r²SCAN predicts that Fe5Si (C2/m) has an energy above the convex hull of 36 meV atom⁻¹, a cohesive energy of 4.79 eV/atom, a D(E_F) of 0.47 per eV per atom, a Sommerfeld constant without mass enhancement of 6.66 mJ/(mol K²) and a mass per unit volume of 7.37 g/cm3.

PBEsol+DMFT gives PtNi4 (I4/m) an electronic specific-heat coefficient γ of 71.70 mJ/(mol K²).

r²SCAN gives monoclinic Ta4Nb2Zn3C3 (tantalum niobium zinc carbide) (C2/c) an energy above the convex hull of 90 meV atom⁻¹, a cohesive energy of 6.44 eV/atom, a D(E_F) of 0.25 per eV per atom, a Sommerfeld constant without mass enhancement of 7.0 mJ/(mol K²), a mass per unit volume of 11.02 g/cm3 and an E_form (SOC) of -0.451 eV/atom.

r²SCAN gives tetragonal Cu5AuGa2 intermetallic (I4/mmm) an energy above the convex hull of 46 meV atom⁻¹, a cohesive energy of 3.64 eV/atom, a D(E_F) of 0.29 per eV per atom, a Sommerfeld constant without mass enhancement of 5.44 mJ/(mol K²), a mass per unit volume of 10.39 g/cm3 and an E_form (SOC) of -0.074 eV/atom.

r²SCAN gives tetragonal HfNiPdZn intermetallic (I-4m2) an energy above the convex hull of 56 meV atom⁻¹, a cohesive energy of 4.66 eV/atom, a D(E_F) of 0.34 per eV per atom, a Sommerfeld constant without mass enhancement of 3.24 mJ/(mol K²), a mass per unit volume of 11.54 g/cm3 and an E_form (SOC) of -0.519 eV/atom.

r2SCAN, harmonic gives trigonal BBe7NO7 (P3m1) an edge wavenumber ratio ν_high/ν_low for the first gap in the r2SCAN lattice vibration spectrum (1 in the absence of a gap) of 1, a vibrational zero-point energy at the r²SCAN level of 121.9 meV atom⁻¹ and a vibrational entropy S_vib at 298 K (r2SCAN) of 101 J/(mol K).

r2SCAN+rVV10 gives tetragonal Rb4SiTe4 (P42/nmc) a phonon contribution to the entropy (T = 50 K) of 110.7 J/(mol K), a phonon contribution to the entropy (T = 100 K) of 225.9 J/(mol K), a phonon contribution to the entropy (T = 200 K) of 363.6 J/(mol K), a phonon contribution to the entropy (T = 298 K) of 449.1 J/(mol K), a phonon contribution to the entropy (T = 600 K) of 603.9 J/(mol K) and a phonon contribution to the entropy (T = 1000 K) of 717.3 J/(mol K).

r2SCAN+rVV10 gives orthorhombic CoVTe2 (cobalt vanadium telluride) (Cmce) an energy above the convex hull of 115 meV atom⁻¹, a cohesive energy of 4.03 eV/atom, a D(E_F) of 0.37 per eV per atom, a Sommerfeld constant without mass enhancement of 3.48 mJ/(mol K²), a mass per unit volume of 6.80 g/cm3 and an E_form (SOC) of -0.289 eV/atom.

PBEsol+DMFT predicts that tetragonal TaNi2Si2 (tantalum nickel silicide) (I4/mmm) has an electronic specific-heat coefficient γ of 4.840 mJ/(mol K²).

r2SCAN+rVV10 gives tetragonal P4SiSr4 (P42/nmc) a constant-volume heat capacity (Cv, 50 K) of 62.1 J/(mol K), a constant-volume heat capacity (Cv, 100 K) of 133.2 J/(mol K), a constant-volume heat capacity (Cv, 200 K) of 189.0 J/(mol K), a constant-volume heat capacity (Cv, 298 K) of 206.1 J/(mol K), a constant-volume heat capacity (Cv, 600 K) of 219.6 J/(mol K) and a constant-volume heat capacity (Cv, 1000 K) of 222.3 J/(mol K).

r2SCAN+rVV10 gives monoclinic magnesium metagermanate (MgGeO3) (P21/m) a constant-volume heat capacity (Cv, 50 K) of 9.5 J/(mol K), a constant-volume heat capacity (Cv, 100 K) of 31.5 J/(mol K), a constant-volume heat capacity (Cv, 200 K) of 67.0 J/(mol K), a constant-volume heat capacity (Cv, 298 K) of 88.0 J/(mol K), a constant-volume heat capacity (Cv, 600 K) of 112.5 J/(mol K) and a constant-volume heat capacity (Cv, 1000 K) of 120.0 J/(mol K).

PBEsol gives MoAs2 (C2/m) (started as C2) a lowest optical phonon frequency at Γ (imaginary shown as negative) of 138.5 1/cm, an orientation-averaged linear thermal expansion coefficient α_L(300 K) of 7.812 ppm/K, a mode-averaged Grüneisen parameter at T = 300 K of 1.556, an isobaric heat capacity at 300 K of 70.86 J/(mol K) and an absolute entropy at 298.15 K of 87.54 J/(mol K).